Computed values

Calculations on MoAg2Br6 (R-3) (+0.5% axial strain in the [11-20] direction) with r²SCAN+rVV10 yield a volume of 27.0 Å³/atom.
With DFT-r2SCAN, we obtain for AcYbON (Pca21) a principal component of the electric field gradient at the nitrogen site of -1.13 ×10²¹ V/m², a quadrupole asymmetry parameter for nitrogen of 0.14, a magnitude of the N quadrupole coupling constant of 0.557 MHz and a highest ν_NQR(N) of 0.438 MHz.
With DFT-r2SCAN, we obtain for CoLa2Ge3 (Fmmm) a germanium 4s occupation number per atom of 1.3, an occupied Ge 4s band centre relative to EF of -8.78 eV, a germanium 4p occupation number per atom of 2.9 and an occupied Ge 4p band centre relative to EF of -2.80 eV.
With DFT-r2SCAN, we obtain for AlLa2Ge3 (Imm2) a real part of the dielectric function at 633 nm of -1.4 and an imaginary part of the dielectric constant at a wavelength of 633 nm of 14.
With DFT-r2SCAN, we obtain for Ta3Nb4Ni6 (R-3m) a principal component of the electric field gradient at the nickel site of 0.97 ×10²¹ V/m², a quadrupole asymmetry parameter for nickel of 0.41, a magnitude of the Ni quadrupole coupling constant of 3.80 MHz and a highest ν_NQR(Ni) of 1.95 MHz.
With DFT-r2SCAN, we obtain for Ga2Ni2MgLa (P-3m1) a volume of 18.0 Å³/atom.
Calculations on ZnSrOTe (P63mc) (biaxially strained by -1.5% in the (10-10) plane) with DFT-PBEsol yield an elastic strain energy of 2.876 meV atom⁻¹ and an average of the two in-plane principal stresses (tension taken as positive) of -1.373 GPa.
Calculations on PoAlGaS4 (I-4) with DFT-PBEsol yield a formation energy of -0.65 eV/atom.